Computed values

| Compound | Symmetry | measured | Theory | Calculated density [g cm⁻³] | Energy relative to competing phases [meV per atom] | E_coh per atom [eV atom⁻¹] |
|---|---|---|---|---|---|---|
| OsPS | P2_1/c, monoclinic | density = 9.24 g/cm³ (arsenopyrite type, 298 K, X-ray density) | PBE | 9.01 | -77 | 5.51 |
| Cs3Sb7 | R-3 | - | r²SCAN+rVV10 | 4.73 | 47 | 2.55 |
| Ca3Y2Te6 | R-3m | - | r2SCAN | 4.71 | 34 | 4.34 |
| CsHS | I4/m, tetragonal | - | r²SCAN+rVV10 | 3.65 | -198 | 3.04 |